- AuScTe2 [I-42d]: hybrid DFT (HSE06) unit cell volume (16 atoms) 530.6 Å³
- Ba₂LaI₇ [R3̄m, No. 166]: DFT (r2SCAN) unit cell volume (hexagonal axes) 4511 Å³, number of atoms in the cell 60
- ordered Hf₀.₅Zr₁.₅CN [Pmm2, No. 25]: DFT (PBEsol) unit cell volume (8 atoms) 97.39 Å³
- rock-salt TbS: DFT (PBE) unit cell volume (8 atoms) 171.3 Å³
- AgPb₂O₄ [R3̄m, No. 166]: DFT (r2SCAN) unit cell volume (hexagonal axes, Z = 6) 681.7 Å³
- CsYO₂ [P6₃/mmc, No. 194]: r2SCANh unit cell volume (8 atoms) 147.0 Å³
- NiAuCuAl [F-43m]: PW91 unit cell volume 221.7 Å³, number of atoms in the cell 16
- SrCuP [P6₃/mmc, No. 194]: DFT (r2SCAN) unit cell volume 124.1 Å³, number of formula units Z 2, volume per atom 20.69 Å³
- Th₄C₃ [R3̄m, No. 166]: r2SCAN+D4 unit cell volume (hexagonal axes) 458.2 Å³, number of atoms in the cell 21
- YAu₂Ga₃ [P6/mmm, No. 191]: DFT (PBEsol) unit cell volume (6 atoms) 110.6 Å³, volume per atom 18.43 Å³
- 2H-SiGe: DFT (PBE) unit cell volume 88.39 Å³, number of formula units Z 2, volume per atom 22.10 Å³
- rock-salt AgCl [Fm-3m]: DFT-LDA unit cell volume (8 atoms) 155.0 Å³, volume per atom 19.37 Å³
- CoTa₂O₇ [C2/m, No. 12]: r2SCAN+U+rVV10 unit cell volume 501.2 Å³, number of formula units Z 4, volume per atom 12.53 Å³
- Ba₂BiH [P4/nmm, No. 129]: r2SCANh unit cell volume (Z = 2) 265.3 Å³
- Na₃P [Pm3̄m, No. 221]: MACE-MPA-0 (machine-learned potential) unit cell volume (Z = 1) 164.0 Å³, volume per atom 41.00 Å³
- Li₂CaMnCl₈ [P1̄, No. 2]: r2SCAN+U+rVV10 unit cell volume (12 atoms) 273.6 Å³